{"compound": "orthorhombic CaAgAs", "space_group": "#62", "method": "DFT-r2SCAN", "rms vibrational amplitude of As in the a direction at 298 K [Å]": 0.089, "r.m.s. amplitude of vibration of arsenic parallel to the b axis at 298 K [Å]": 0.086, "rms displacement of As along c at 298 K [Å]": 0.090}
{"compound": "kesterite Ag2ZnSnTe4", "method": "r2SCAN+rVV10", "rms displacement of Te along c at 298 K [Å]": 0.136, "√⟨u_⊥c²⟩ of Te at 298 K [Å]": 0.131}
{"compound": "hexagonal Gd3CuSnS7", "space_group": "#173", "method": "DFT-r2SCAN", "rms displacement of S along c at 298 K [Å]": 0.103, "√⟨u_⊥c²⟩ of S at 298 K [Å]": 0.094}
{"compound": "alpha-Y2NCl3", "method": "DFT-r2SCAN", "rms vibrational amplitude of Cl in the a direction at 298 K [Å]": 0.140, "r.m.s. amplitude of vibration of chlorine parallel to the b axis at 298 K [Å]": 0.122, "rms displacement of Cl along c at 298 K [Å]": 0.115}
{"compound": "monoclinic In2PaBr6", "space_group": "#14", "method": "r2SCAN+rVV10", "rms vibrational amplitude of Br in the a direction at 298 K [Å]": 0.211, "r.m.s. amplitude of vibration of bromine parallel to the b axis at 298 K [Å]": 0.214, "rms displacement of Br along c at 298 K [Å]": 0.199}
{"compound": "orthorhombic Ba2Y3Si2O8F5", "space_group": "#32", "method": "DFT-r2SCAN", "rms vibrational amplitude of F in the a direction at 298 K [Å]": 0.101, "r.m.s. amplitude of vibration of fluorine parallel to the b axis at 298 K [Å]": 0.125, "rms displacement of F along c at 298 K [Å]": 0.109}
{"compound": "tetragonal ScRuSbO6", "space_group": "#102", "method": "DFT-r2SCAN", "rms displacement of Sc along c at 298 K [Å]": 0.059, "√⟨u_⊥c²⟩ of Sc at 298 K [Å]": 0.066, "rms displacement of Ru along c at 298 K [Å]": 0.047, "√⟨u_⊥c²⟩ of Ru at 298 K [Å]": 0.051, "rms displacement of Sb along c at 298 K [Å]": 0.049, "√⟨u_⊥c²⟩ of Sb at 298 K [Å]": 0.053}
{"compound": "Tb2SiO4Se", "space_group": "Pbcm", "method": "DFT-r2SCAN", "rms vibrational amplitude of Tb in the a direction at 298 K [Å]": 0.070, "r.m.s. amplitude of vibration of terbium parallel to the b axis at 298 K [Å]": 0.069, "rms displacement of Tb along c at 298 K [Å]": 0.081, "rms vibrational amplitude of Si in the a direction at 298 K [Å]": 0.057, "r.m.s. amplitude of vibration of silicon parallel to the b axis at 298 K [Å]": 0.062, "rms displacement of Si along c at 298 K [Å]": 0.061}
{"compound": "TaVO4", "space_group": "P21/c", "method": "r2SCAN+U", "rms vibrational amplitude of Ta in the a direction at 298 K [Å]": 0.061, "r.m.s. amplitude of vibration of tantalum parallel to the b axis at 298 K [Å]": 0.061, "rms displacement of Ta along c at 298 K [Å]": 0.061, "rms vibrational amplitude of V in the a direction at 298 K [Å]": 0.059, "r.m.s. amplitude of vibration of vanadium parallel to the b axis at 298 K [Å]": 0.064, "rms displacement of V along c at 298 K [Å]": 0.064}
{"compound": "monoclinic ordered FeSe1.5S0.5", "space_group": "#6", "method": "DFT-r2SCAN", "rms vibrational amplitude of Fe in the a direction at 298 K [Å]": 0.054, "r.m.s. amplitude of vibration of iron parallel to the b axis at 298 K [Å]": 0.057, "rms displacement of Fe along c at 298 K [Å]": 0.054, "rms vibrational amplitude of Se in the a direction at 298 K [Å]": 0.058, "r.m.s. amplitude of vibration of selenium parallel to the b axis at 298 K [Å]": 0.059, "rms displacement of Se along c at 298 K [Å]": 0.056}
{"compound": "tetragonal BaPr2In2O7", "space_group": "#136", "method": "DFT-r2SCAN", "rms displacement of O along c at 298 K [Å]": 0.096, "√⟨u_⊥c²⟩ of O at 298 K [Å]": 0.093}
{"compound": "tetragonal ordered CuIn0.5Ga0.5S2", "space_group": "#121", "method": "DFT-r2SCAN", "rms displacement of S along c at 298 K [Å]": 0.091, "√⟨u_⊥c²⟩ of S at 298 K [Å]": 0.095}